r²SCAN run on B20 cobalt monosilicide finished: conventional cell volume = 84.24 Å³, number of formula units Z = 4
r2SCAN+U run on orthorhombic NiRuTaO₆ in Cmmm, No. 65 finished: volume of the unit cell = 393.8 Å³, number of formula units Z = 4
MACE-MPA-0 (machine-learned potential) run on NaCu4S4 in P-3m1 finished: unit cell volume (Z = 1) = 156.7 Å³, volume per atom = 17.41 Å³
PBEsol run on hexagonal calcium phosphide in P6₃/mmc, No. 194 finished: conventional cell volume (Z = 2) = 298.7 Å³, volume per atom = 29.87 Å³